First-principles data

1. Tl2ThTe3 (Pnma): r2SCAN+rVV10 conventional cell volume 902.9 Å³, number of atoms in the cell 24
2. tetragonal Ba2ZrTiO6 (#123): PBE conventional cell volume 141.1 Å³, number of formula units Z 1
3. hexagonal Ni2In: r2SCAN conventional cell volume 81.93 Å³, number of formula units Z 2
4. cubic carbon ditelluride (CTe2) (#205): MACE-MPA-0+D3(BJ) (machine-learned potential) conventional cell volume (12 atoms) 406.9 Å³